compound & symmetry & case & method & result \\
\hline
Ta$_2$WC$_3$ & P6$_3$/mmc & - & HSE06 & calculated VBM–CBM gap 0.0 eV \\
TaRu2Au & P4/mmm & - & r²SCAN & plasma frequency ω$_p$ 5.27 eV; rms electron group velocity at E$_F$ 5.67 ×10⁵ m/s; ρ$_{0λ}$ product 10.7 ×10⁻¹⁶ Ω m²; smallest principal plasma frequency 4.56 eV; max. plasma freq. 5.59 eV; resistivity–mean free path product along the best axis 9.50 ×10⁻¹⁶ Ω m² \\
CsRb3Cu2Sn2 & Pm & +1% biaxial strain in the (010) plane & PBEsol & distance from tin to the furthest atom in its first coordination sphere 2.498 Å; out-of-plane strain normal to (010) -0.501 % \\
Mn$_5$Si & Cmmm & 4 GPa & PET-OMat-S (machine-learned potential) & mean atomic volume 11 Å³/atom \\